Simulation summary

With r2SCAN, we obtain for RbNiF6 (space group R-3m) a net magnetic moment μ of 0.12 μ_B/atom.
With r²SCAN+SOC, we obtain for Ba4BiTeSBr (space group I-4m2) a volume per atom of 40.8 Å³ per atom.